| Crystal | Symmetry | Functional | Theoretical band-gap energy [eV] |
|---|---|---|---|
| Pt2Co2Ir | P4/n | PBEsol+DMFT | 0.00 |